Computed values

formula & space group & method & energy above hull [meV/atom] & cohesive energy [eV/atom] & states at Fermi level [per eV per atom] & unenhanced Sommerfeld coefficient [mJ/(mol K²)] & density [g/cm³] & formation energy with spin-orbit coupling [eV/atom] \\
\hline
tetragonal SrIrPdGe₂ & I-4m2, No. 119 & r²SCAN & 46 & 4.84 & 0.58 & 6.85 & 9.07 & -0.676 \\
Hf6CuC4 & Cmcm & r²SCAN & 1 & 7.46 & 0.31 & 7.9 & 12.48 & -0.869 \\